Computed values

With r2SCAN, we obtain for calcium nickel gallium germanide (Ca2Ni4GaGe3) in P-4m2, No. 115 a states at the Fermi level per eV per atom of its element (Ca 3d) of 0.40, a states at the Fermi level per eV per atom of its element (Ni 3d) of 0.64, a states at the Fermi level per eV per atom of its element (Ga 4s) of 0.045, a states at the Fermi level per eV per atom of its element (Ga 4p) of 0.46, a states at the Fermi level per eV per atom of its element (Ge 4s) of 0.041 and a states at the Fermi level per eV per atom of its element (Ge 4p) of 0.47. With r2SCAN, we obtain for lanthanum gold silicide (LaAu5Si2) in Immm, No. 71 a states at the Fermi level per eV per atom of its element (La 5d) of 0.58, a states at the Fermi level per eV per atom of its element (La 4f) of 0.091, a states at the Fermi level per eV per atom of its element (Au 5d) of 0.091 and a states at the Fermi level per eV per atom of its element (Si 3p) of 0.35. With r2SCAN, we obtain for cobalt ruthenium sulfide (Co3RuS8) in R-3, No. 148 a states at the Fermi level per eV per atom of its element (Co 3d) of 0.57, a states at the Fermi level per eV per atom of its element (Ru 4d) of 0.28 and a states at the Fermi level per eV per atom of its element (S 3p) of 0.18. With r2SCAN, we obtain for La10Y9S27 in C2/m a states at the Fermi level per eV per atom of its element (La 5d) of 0.23, a states at the Fermi level per eV per atom of its element (La 4f) of 0.054, a states at the Fermi level per eV per atom of its element (Y 4d) of 0.14 and a states at the Fermi level per eV per atom of its element (S 3p) of 0.013. Calculations on CuNiS2 in Cmc21 with r2SCAN yield a states at the Fermi level per eV per atom of its element (Cu 3d) of 0.058, a states at the Fermi level per eV per atom of its element (Ni 3d) of 0.24 and a states at the Fermi level per eV per atom of its element (S 3p) of 0.10. Calculations on Hf2NiC in Cmcm with r2SCAN yield a states at the Fermi level per eV per atom of its element (Hf 5d) of 0.45, a states at the Fermi level per eV per atom of its element (Ni 3d) of 0.35 and a states at the Fermi level per eV per atom of its element (C 2p) of 0.12. With r2SCAN, we obtain for barium tantalum oxide (Ba3Ta4O12) in Im-3m, No. 229 a states at the Fermi level per eV per atom of its element (Ba 5d) of 0.034, a states at the Fermi level per eV per atom of its element (Ta 5d) of 0.74 and a states at the Fermi level per eV per atom of its element (O 2p) of 0.029. With r2SCAN, we obtain for yttrium nickel boride (Y2Ni6B) in Fm-3m, No. 225 a states at the Fermi level per eV per atom of its element (Y 4d) of 0.092, a states at the Fermi level per eV per atom of its element (Ni 3d) of 0.29 and a states at the Fermi level per eV per atom of its element (B 2p) of 0.35. Calculations on MgZr5Rh6 in Immm with r2SCAN yield a states at the Fermi level per eV per atom of its element (Zr 4d) of 0.72 and a states at the Fermi level per eV per atom of its element (Rh 4d) of 0.55. With r2SCAN, we obtain for the Rh-Ir compound Rh5Ir4 in I4/mmm, No. 139 a states at the Fermi level per eV per atom of its element (Rh 4d) of 0.88 and a states at the Fermi level per eV per atom of its element (Ir 5d) of 0.92. Calculations on the Ca-Zn-Ga-Al compound Ca2Zn3GaAl4 in P-4m2, No. 115 with r2SCAN yield a states at the Fermi level per eV per atom of its element (Ca 3d) of 0.32, a states at the Fermi level per eV per atom of its element (Zn 3d) of 0.012, a states at the Fermi level per eV per atom of its element (Ga 4s) of 0.041, a states at the Fermi level per eV per atom of its element (Ga 4p) of 0.22 and a states at the Fermi level per eV per atom of its element (Al 3p) of 0.40. With r²SCAN+rVV10, we obtain for Mn1 Sb1 Se4 in C2/m, No. 12 a states at the Fermi level per eV per atom of its element (Mn 3d) of 0.31, a states at the Fermi level per eV per atom of its element (Sb 5s) of 0.20, a states at the Fermi level per eV per atom of its element (Sb 5p) of 0.044 and a states at the Fermi level per eV per atom of its element (Se 4p) of 0.24. With r2SCAN, we obtain for nickel rhodium sulfide (NiRhS4) in P21/c, No. 14 a states at the Fermi level per eV per atom of its element (Ni 3d) of 0.92, a states at the Fermi level per eV per atom of its element (Rh 4d) of 0.82 and a states at the Fermi level per eV per atom of its element (S 3p) of 0.19. Calculations on base-centered orthorhombic (BCO) titanium nickelide with r2SCAN yield a states at the Fermi level per eV per atom of its element (Ti 3d) of 0.44 and a states at the Fermi level per eV per atom of its element (Ni 3d) of 0.17. Calculations on TiNbPt2 in Cmmm with r2SCAN yield a states at the Fermi level per eV per atom of its element (Ti 3d) of 0.67, a states at the Fermi level per eV per atom of its element (Nb 4d) of 0.89 and a states at the Fermi level per eV per atom of its element (Pt 5d) of 0.25. Calculations on MgTa4Rh5 in P4/mmm with r2SCAN yield a states at the Fermi level per eV per atom of its element (Ta 5d) of 1.10 and a states at the Fermi level per eV per atom of its element (Rh 4d) of 0.47.